Calculated properties

Calculations on tetragonal Al5N4Sb in I-4m2 with SCAN yield a conventional cell volume of 269.1 Å³ and a number of formula units Z of 2. With HSE06+D3, we obtain for Y2Se3 in R-3m a conventional cell volume (hexagonal axes) of 431.1 Å³ and a number of atoms in the cell of 15. Calculations on tetragonal Ta3HfV2C6 in P4mm with HSE06 hybrid DFT yield a conventional cell volume of 127.0 Å³ and a number of atoms in the cell of 12. Calculations on orthorhombic Rb2ZnO2 in Ibam with BEEF-vdW yield a conventional cell volume of 407.9 Å³ and a number of formula units Z of 4. With PET-MAD-S 1.6 (machine-learned potential), we obtain for HfZr3GeSi in C2 a conventional cell volume of 235.4 Å³, a number of formula units Z of 2 and a volume per atom of 19.61 Å³. With r2SCAN meta-GGA, we obtain for tetragonal MgGa6Al in P4/mmm a conventional cell volume (8 atoms) of 140.0 Å³. With r2SCAN meta-GGA, we obtain for orthorhombic LiNi3Ge in Cmcm a conventional cell volume of 218.0 Å³ and a number of atoms in the cell of 20. Calculations on trigonal In2NAs in P3m1 with GGA-PBE yield a conventional cell volume (Z = 1) of 89.08 Å³ and a volume per atom of 22.27 Å³. Calculations on tetragonal MoIrRh3Ni3 in P-4m2 with DFT-LDA yield a conventional cell volume (Z = 1) of 99.14 Å³. Calculations on tetragonal LaNiSn2Ge in I4mm with WC yield a conventional cell volume of 216.7 Å³, a number of formula units Z of 2 and a volume per atom of 21.67 Å³. Calculations on cubic Ca3AsSb in Pm-3m with vdW-DF-C09 yield a conventional cell volume (5 atoms) of 158.6 Å³. Calculations on orthorhombic NiZnAs in Pmn21 with PET-OMat-S (machine-learned potential) yield a conventional cell volume (Z = 4) of 179.7 Å³.